compound & symmetry & theory & result \\
\hline
BaAuZn2Ga & I4mm & r2SCAN & D(E$_{F}$) with spin-orbit interaction 0.48 per eV per atom \\
Hf$_{5}$ZrN$_{4}$ & C2/m & r2SCAN & D(E$_{F}$) with spin-orbit interaction 0.43 per eV per atom; binding energy per atom relative to free atoms (SOC included) 7.02 eV atom⁻¹ \\
LiCuPu$_{2}$O$_{8}$ & Cmmm & r2SCAN & D(E$_{F}$) with spin-orbit interaction 0.05 per eV per atom \\
Pd7InAs2Te2 & I4/mmm & r2SCAN & D(E$_{F}$) with spin-orbit interaction 0.27 per eV per atom \\
Sr$_{4}$Ge$_{2}$Bi$_{5}$ & P2/m & r²SCAN+rVV10 & D(E$_{F}$) with spin-orbit interaction 0.40 per eV per atom \\
La$_{4}$IrTe$_{3}$ & P2/c & r²SCAN+rVV10 & D(E$_{F}$) with spin-orbit interaction 0.55 per eV per atom \\
SrGa$_{3}$Sn & Imm2 & r2SCAN & D(E$_{F}$) with spin-orbit interaction 0.24 per eV per atom \\
Ba$_{2}$Zn$_{4}$Sn$_{3}$Bi & P$\bar{4}$m2 & r2SCAN & D(E$_{F}$) with spin-orbit interaction 0.19 per eV per atom \\
Ce3PdPt2Sn3 & P-62m & r2SCAN & D(E$_{F}$) with spin-orbit interaction 0.51 per eV per atom \\
Sr$_{2}$Pd$_{15}$Au$_{2}$ & R$\bar{3}$m & r2SCAN & D(E$_{F}$) with spin-orbit interaction 1.05 per eV per atom \\
Co$_{4}$AuGa$_{5}$ & P4/mmm & r2SCAN & D(E$_{F}$) with spin-orbit interaction 0.31 per eV per atom \\
TaNiVS$_{4}$ & Imma & r2SCAN & D(E$_{F}$) with spin-orbit interaction 0.32 per eV per atom; binding energy per atom relative to free atoms (SOC included) 5.09 eV atom⁻¹ \\
SrPdAuAl2 & P4/nmm & r2SCAN & D(E$_{F}$) with spin-orbit interaction 0.40 per eV per atom \\
MgPd14Sn & P4/mmm & r2SCAN & D(E$_{F}$) with spin-orbit interaction 1.03 per eV per atom \\
Sr$_{2}$IrInN & P4/mmm & r2SCAN & D(E$_{F}$) with spin-orbit interaction 0.62 per eV per atom \\
Ni$_{7}$IrZn$_{4}$ & P$\bar{1}$ & r2SCAN & D(E$_{F}$) with spin-orbit interaction 0.75 per eV per atom; binding energy per atom relative to free atoms (SOC included) 3.82 eV atom⁻¹ \\